r²SCAN gives Mg2AlNbO6 (space group Pna21, orthorhombic) a unit cell volume of 426.8 Å³ and a number of formula units Z of 4.